First-principles data

formula & theory & γ$_{int}$ [J/m2] \\
\hline
Ru$_2$Si–SiGe (110) interface & r²SCAN & -0.01 \\